Computed values

When SrO3 [P-421m] is calculated with MACE-MPA-0 (machine-learned potential), the volume of the unit cell is 107.1 Å³ and the number of atoms in the cell is 8.